We ran DFT (PBEsol) on Sc2Se3 in R-3c and found that its cell volume V (hexagonal axes, Z = 6) is 705.8 Å³ and its volume per atom is 23.53 Å³.
We ran DFT (r2SCAN) on the lead strontium zirconium oxide PbSrZr2O6 in Cmmm and found that its cell volume V (Z = 2) is 281.9 Å³.
When Mg2Hg2TeSe3 in Fmm2 is calculated with hybrid DFT (HSE06), the cell volume V is 941.2 Å³, the number of formula units Z is 4 and the volume per atom is 29.41 Å³.
When SmErNCl3 in C2/m is calculated with r2SCAN+rVV10, the cell volume V is 541.7 Å³ and the number of atoms in the cell is 24.
We ran r2SCAN+D3(BJ)-ATM+SOC on Cs5RbAu4I2 in C2/m and found that its cell volume V is 1178 Å³ and its number of atoms in the cell is 24.
When Ba8Sr7CdTi16O48 in I4mm is calculated with r2SCANh, the cell volume V is 1981 Å³ and the number of atoms in the cell is 160.
We ran DFT (r2SCAN) on the Ru-Rh compound Ru5Rh7 in R-3m and found that its cell volume V (hexagonal axes, 72 atoms) is 982.1 Å³.
We ran r2SCANh on the aluminum nitride AlN and found that its cell volume V is 41.36 Å³ and its number of atoms in the cell is 4.